formula, symmetry, case, theory, QP energy gap Eg from HSE06-based G0W0 [eV], smallest direct QP gap between same-spin bands from one-shot GW on HSE06 [eV], energy separation between spin-up and spin-down conduction band minima from one-shot GW on HSE06 [eV], energy separation between spin-up and spin-down valence band maxima from one-shot GW on HSE06 [eV]
FeCrF6, R-3, start: HSE06, G₀W₀@HSE06, 6.00, 6.00, 2.41, 1.67